compound & symmetry & functional & superconducting transition temperature from anisotropic Eliashberg theory with the r2SCAN functional [K] \\
\hline
Pt$_{7}$CdSb$_{2}$ & I4/mmm & anisotropic Eliashberg theory in r2SCAN & 0.0 \\
Hf$_{3}$Ti$_{2}$NbN$_{6}$ & Cm & anisotropic Eliashberg theory in r2SCAN & 11.1 \\
Li$_{2}$Ni$_{7}$Ga$_{3}$ & Fmmm & anisotropic Eliashberg theory in r2SCAN & 0.0 \\